First-principles data

## La2PbI2 (P-3m1), sheet, 3 layers
r²SCAN+D3(BJ) results
cleavage energy Ecl: 0.20 J/m^2

## K3Co2F7 (C2)
HSE06 results
largest unsigned sphere-projected magnetic moment among cobalt sites: 2.63 μB

## rock-salt NiO
HSEsol results
elastic stiffness constant C33: 435 GPa
elastic stiffness constant C44: 93.1 GPa
elastic stiffness constant C66: 93.1 GPa
expt.: C44 105 GPa

## Sc6Ni5Zn (Cmmm)
r2SCAN results
ħω_p (intraband, unscreened): 5.31 eV
minimum unscreened ħω_p over polarizations: 5.10 eV
energy of the lowest-lying plasmon: 13.62 eV
opaque-surface solar absorptance α_sol: 41 %
light transmittance τv of a 10 nm layer: 47 %
width of the energy range where the principal components of Re ε differ in sign: 0.00 eV

## KCd(CO3)F (P-6c2), p-type transport
r²SCAN + spin-orbit coupling results
remark: The holes are so heavy that they may hop rather than move in bands, which the calculation assumes
thermoelectric power at 900 K and a carrier density of 1e+18 cm⁻³: 869 uV/K
thermoelectric power at 900 K and a carrier density of 1e+19 cm⁻³: 670 uV/K
thermoelectric power at 900 K and a carrier density of 1e+20 cm⁻³: 472 uV/K
thermoelectric power at 900 K and a carrier density of 1e+21 cm⁻³: 271 uV/K

## VAg (Pmma)
r2SCAN results
N(E) within ~0.2 eV of EF: 0.971 states/eV per atom
average electron speed at the Fermi level: 2.985 10⁵ m/s
directionally averaged bare plasma frequency: 4.044 eV
direction-averaged ρλ: 10.62 10⁻¹⁶ Ω m²

## SrMg2PtGe (I4mm)
r2SCAN results
ρ × λ (worst axis): 28.1 ×10⁻¹⁶ Ω m²

## sulvanite Cu3NbTe4 (P-43m), W-on-Nb substitution
r²SCAN+rVV10 with HSE06 band edges results
remark: further charges may be stable
E(+/0) - E_VBM: 1.08 eV
E_CBM - E(+/0): 0.44 eV